DFT results

| Compound | Space group | Case | Method | Remark | Result | measured |
|---|---|---|---|---|---|---|
| orthorhombic GeS | Pnma | - | optB86b-vdW | - | crystal density 4.26 g/cm^3; energy relative to the most stable decomposition products 11 meV atom⁻¹ | density 4.2 g/cm³ (orthorhombic, B16 type) |
| iron dioxide | Pbcn, no. 60 | - | r²SCAN | - | largest site-resolved magnetic moment 3.58 μ_B; spontaneous magnetization 0.00 T; absolute value of the spin polarization at EF 0.00 %; energy advantage of parallel spin alignment over the best alternative arrangement -188 meV per magnetic atom | - |
| sarcopside-type nickel phosphate | P2₁/c, no. 14 | 600 K | r2SCAN+U | - | κ_lat (a axis) 3.6 W/m·K; κL along b 5.0 W/m·K; lattice thermal conductivity along [001] 3.9 W/m·K | - |
| ScHI2 | R3m | +4.5% shear strain between [1-100] and [0001] | HSE06+D3 | - | calculated minimum direct band gap 3.316 eV; orientationally averaged effective hole mass (harmonic average) 0.810 m0; E_strained − E_unstrained 0.615 meV atom⁻¹; τ 0.195 GPa | - |
| Al2 O7 Si2 | C2/c, no. 15 | F at the O position, 8f site at (0.21, 0.42, 0.11), most favorable growth conditions for the defect | r2SCAN with HSE06 band edges | - | charge-state +1 formation energy (EF at the VB maximum) -2.91 eV; charge-state 0 formation energy (EF at the VB maximum) 2.98 eV; charge-state -1 formation energy (EF at the VB maximum) 7.66 eV | - |
| Po1 Se2 | Pbca, no. 61 | - | HSE06+D3 | - | net magnetic moment μ 0.00 μB/atom | - |
| (131)-oriented Pt1 Se5 Y6 surface | C2/m, no. 12 | outermost layer Pt1 Se5 Y6, subsurface Pt1 Se5 Y6 | r²SCAN | - | outward relaxation of surface Pt atoms relative to the slab center -0.08 Å | - |
| Ru1 Si2 Ta2 | P4/mbm, no. 127 | - | PBEsol | - | atomic volume 14.9 Å³ per atom | - |
| Al1 C2 Ta4 | Cmcm, no. 63 | - | r²SCAN | - | formation energy -0.53 eV per atom | - |
| hcp platinum | - | - | r²SCAN | - | average interband dielectric loss factor ε″ over the 800–2500 nm band 50 | - |
| C₇H₁₁NO₃S | Cc, no. 9 | - | r2SCAN+rVV10 | - | shortest C–H bond length 1.09 Å; shortest C–O bond length 1.44 Å; shortest O–S bond length 1.44 Å; shortest C–N bond length 1.46 Å | - |
| Gd1 Ge2 Mg1 Pt1 | I4̄m2, no. 119 | - | HSE06 | - | net magnetic moment μ 1.42 μB/atom | - |
| α-potassium erbium tungstate | - | - | r²SCAN | - | crystal density 7.51 g/cm^3 | - |
| Ge1 Hf1 O7 Si1 Sn1 | P1, no. 1 | - | optPBE-vdW | doubtful | orientationally averaged effective hole mass (harmonic average) 1.959 m0 | - |
| K1 Na3 O5 Tc1 | C2/m, no. 12 | - | r²SCAN | - | calculated Eg 0.42 eV | - |
| Al2 Ca1 | Imma, no. 74 | - | r²SCAN | - | formation energy -0.33 eV per atom | Al2 Ca1 (Fd-3m): formation enthalpy -0.346 eV/atom |
| Ba2TiSi2O8 | P4bm | electrons | r2SCAN + SOC | - | Seebeck coefficient S at T = 300 K and doping concentration 1e+18 cm⁻³ -696 μV K⁻¹; Seebeck coefficient S at T = 300 K and doping concentration 1e+19 cm⁻³ -498 μV K⁻¹; Seebeck coefficient S at T = 300 K and doping concentration 1e+20 cm⁻³ -300 μV K⁻¹; Seebeck coefficient S at T = 300 K and doping concentration 1e+21 cm⁻³ -104 μV K⁻¹ | - |
| H7 K1 Mg2 Rb2 | I4/mmm, no. 139 | - | r²SCAN | - | formation energy -0.34 eV per atom | - |
| Mg3 Se2 Te1 | Cc, no. 9 | - | r2SCAN+rVV10 shifted to the HSE06 gap | - | long-wavelength index of refraction 2.17; ε_inf 4.70; refractive index at a wavelength of 589 nm 2.27; optical birefringence (λ → ∞) 0.002; birefringence (λ = 589 nm) 0.002; Abbe's number 15 | - |
| MgSnZn3O5 | Imm2 | - | r²SCAN | - | calculated Eg 0.00 eV | - |
| EuSbBS4 | Pnma | - | r²SCAN | - | μ_Eu 6.85 μ_B | - |
| Ga5 La3 Pd1 | P6̄2m, no. 189 | - | PBEsol | - | formation energy -0.69 eV per atom | - |
| N1 Ta1 Ti1 | P3m1, no. 156 | - | r²SCAN | - | N(EF) with SOC 0.24 per eV per atom; E_coh (SOC) 6.92 eV per atom | - |
| Mg2 O5 Zn3 | R3m, no. 160 | - | MACE-MPA-0 (machine-learned potential) | - | lowest optical-branch frequency at the BZ center (negative for an imaginary mode) 61.82 cm^-1 | - |